When WOs3 in P63/mmc is calculated with DFT (r2SCAN), the cell volume V is 115.6 Å³ and the number of formula units Z is 2.
When Fe4GaAl3 in Im-3m is calculated with DFT (PBEsol), the cell volume V is 184.3 Å³, the number of formula units Z is 2 and the volume per atom is 11.52 Å³.